{"compound": "orthorhombic Cr2RhIr", "space_group": "Cmmm, no. 65", "method": "r2SCAN", "volume-normalized absorption cross section of a small nanosphere in water (400–700 nm) [μm²/μm³]": 11, "volume-normalized absorption cross section of a small nanosphere in water (700–1350 nm) [μm²/μm³]": 3.2}
{"compound": "SrO2", "space_group": "Pnma", "system": "N on O's site, site 4c at 0.37 0.25 0.57", "method": "r²SCAN with HSE06 band edges", "donor level (+1/0) above Ev [eV]": 0.57, "donor level (+1/0) below Ec [eV]": 3.69, "acceptor level (0/-1) above Ev [eV]": 3.21, "acceptor level (0/-1) below Ec [eV]": 1.04}